| Compound | Space group | Case | Theory | Remark | Result | experiment |
|---|---|---|---|---|---|---|
| rhombohedral HgZn3STe3 | R3m | - | PBE0-1/3 | - | calculated minimum direct band gap 1.711 eV | - |
| F-43m GaN(100) on Fm-3m BaTe(100) | - | - | r2SCAN+rVV10 with HSE06 band edges | - | valence band offset of GaN with respect to BaTe -0.80 eV; conduction band offset of GaN with respect to BaTe 0.16 eV | - |
| tetragonal Sn2SSe | I41/amd | in the unit cell of Pb2SSe | BEEF-vdW | without LO-TO splitting | highest-frequency Γ mode without LO–TO splitting 138 cm^-1 | - |
| film of K2O (110) [Fm-3m] on Cu3NbSe4 (110) [P-43m] | - | - | r2SCAN+rVV10 | - | ideal work of separation (W_sep) 1.30 J m⁻²; shortest nearest-neighbour distance across the interface 1.79 Å; interfacial dipole -0.857 eV | - |
| tetragonal CaY2ScCo | P4/mmm | - | r2SCAN meta-GGA | - | number of electrons in occupied 4d states per Y atom 2.2; occupied Y 4d band center relative to the Fermi level -1.47 eV; number of electrons in occupied 3d states per Sc atom 1.7; occupied Sc 3d band center relative to the Fermi level -1.53 eV; number of electrons in occupied 3d states per Co atom 8.0; occupied Co 3d band center relative to the Fermi level -2.05 eV | - |
| hexagonal BaSrPd4Ge2 | P-6m2 | - | r2SCAN meta-GGA | - | C11 132 GPa; C12 73.9 GPa; C13 34.7 GPa; C33 91.5 GPa; C44 14.6 GPa | - |
| MgTa2Ni9 | P4/mmm | partner: MgO(001) | r2SCAN+rVV10 | - | r2SCAN+rVV10 work of adhesion to MgO(001) 0.94 J m⁻² | - |
| film of TiW (111) [Fd-3m] [bcc (111)] on Pd (110) [Fm-3m], fit 4 | - | - | r2SCAN+rVV10 | - | ideal work of separation (W_sep) 6.16 J m⁻²; shortest nearest-neighbour distance across the interface 2.45 Å; ΔΦ (TiW relative to Pd) -1.51 eV | - |
| orthorhombic VFeCoIr | Pmmm | - | r2SCAN meta-GGA | - | electronic DOS at the Fermi energy 0.73 per eV per atom | - |
| SnS/WSTe heterobilayer | - | - | HSE06 with r2SCAN's spin-orbit shift | - | calculated band gap E_g of WSTe 1.649 eV; calculated band gap E_g of SnS 2.126 eV | - |
| triclinic Mg4Cd2TeSe5 | P1 | uniaxial strain ε = -1% along [001] | r2SCAN meta-GGA | without LO-TO splitting | highest-frequency Γ mode without LO–TO splitting 297 cm^-1 | - |
| tetragonal MgZr2Ga9 | P4/mmm | - | r2SCAN meta-GGA | - | average volume per atom 17.2 Å^3/atom | - |
| tetragonal PbSiS4 | I-4 | - | AM05 | - | directionally averaged hole effective mass (harmonic mean) 0.746 m_e | - |
| tetragonal NdIrSi3 | I4mm | (100)-oriented surface, 6.3 Å thick | MACE-MPA-0 (machine-learned potential) | - | surface energy 1.25 J m⁻² | - |
| monoclinic Sr3B2S6 | C2/c | B_S center, 8f lattice site located at 0.22, 0.31, 0.78 | HSE06 hybrid DFT | further charges may be stable | triple donor level (3+/2+) above E_v 0.73 eV; triple donor level (3+/2+) below E_c 2.57 eV | - |
| monoclinic Na3TmBi2Se6 | C2/m | - | r2SCAN+rVV10 shifted to the HSE06 gap | - | n(589 nm, E ⊥ ab) 2.97; refractive index n_a at 589 nm 3.36; n_b(589 nm) 3.36 | - |
| monoclinic Sr3Ir2As4 | C2/m | - | HSE06 hybrid DFT | - | calculated energy gap 0.00 eV | - |
| Ba3MnMo2O9 | C2 | - | r2SCAN+U | - | ΔE_hull 11 meV atom⁻¹; ρ_calc 6.43 g/cm³ | - |
| V4Mo5 | C2/m | - | HSE06 hybrid DFT | - | N(E) within ~0.2 eV of E_F 0.517 states/eV per atom | - |
| orthorhombic CeTe2 | Immm | - | r2SCAN+rVV10 | - | calculated energy gap 0.00 eV | - |
| triclinic Y4Al4O11 | P1 | - | r2SCAN meta-GGA | - | bulk modulus K 186 GPa | - |
| In4Ga2P5As | P3m1 | - | DFT (PBEsol) | - | formation energy per atom -0.23 eV/atom | - |
| film of ZrS2 (0001) [P-3m1] on GeTe (111) [Fm-3m] | - | - | r2SCAN+rVV10 | - | ideal work of separation (W_sep) 0.296 J m⁻²; shortest nearest-neighbour distance across the interface 2.83 Å; interfacial dipole 0.779 eV | - |
| monoclinic Zr2CuPdAl2 | C2/m | - | PBEsol+DMFT | - | largest paramagnetic-state d-shell local moment at long times 0.000 μ_B; largest equal-time local magnetic moment of any d shell 0.767 μ_B; quasiparticle mass enhancement 1.003 | - |
| rhombohedral Hf5Ga2C3 | R-3m | - | r2SCAN with the coupling to phonons | - | electronic specific heat coefficient γ calculated with r2SCAN 6.71 mJ/(mol K²) | - |
| hexagonal Cu3Si | P63/mmc | - | r2SCAN meta-GGA | - | formation energy per atom -0.05 eV/atom | Cu3Si (phase not stated): formation enthalpy -13.6 kJ/mol, or -0.0352 eV/atom |
| stannite Cu2CdSiTe4 | I-42m | - | AMSET without the carriers' screening of phonons (r2SCAN's bands fitted to HSE06's, with spin-orbit coupling) | - | relative contribution of polar optical phonons to hole scattering in the pure crystal at 300 K 93 %; ratio of the maximum p-type power factor along the best axis to the worst-axis power factor at the same carrier concentration (AMSET, 300 K) 1.0; doping-optimised p-type AMSET power factor along the most favourable axis at 300 K 14.7 μW/(cm K²); σ (p = 10¹⁹ cm⁻³, 300 K, AMSET) 188 S/cm; hole mobility at p = 10¹⁹ cm⁻³ and 300 K (AMSET) 118 cm² V⁻¹ s⁻¹ | - |
| hexagonal VCrRh6 | P-6m2 | - | r2SCAN meta-GGA | - | net spin moment 0.00 Bohr magnetons per atom | - |
| triclinic ReTe2Cl12 | P-1 | - | r2SCAN+rVV10 | - | average on-site IFC (Re) 305 N/m; average on-site IFC (Te) 229 N/m; average on-site IFC (Cl) 86 N/m | - |
| Al2PSb | Pmc21 | - | r2SCAN+SOC | doubtful: it includes the strain energy of another functional's geometry | formation energy per atom -0.45 eV/atom | - |
| AuGe2S2 | C2/m | - | r2SCAN+rVV10 | - | imaginary part of the interband dielectric function at 0.5 eV 9.4; imaginary part of the interband dielectric function at 0.75 eV 11; imaginary part of the interband dielectric function at 1 eV 8.4; imaginary part of the interband dielectric function at 1.25 eV 5.0; imaginary part of the interband dielectric function at 1.5 eV 6.7; imaginary part of the interband dielectric function at 2 eV 9.8 | - |
| Pnnm Pd2B(110) on F-43m CuI(110) | - | - | r2SCAN+rVV10 | - | shortest nearest-neighbour distance across the interface 2.03 Å; interfacial dipole -0.45 eV | - |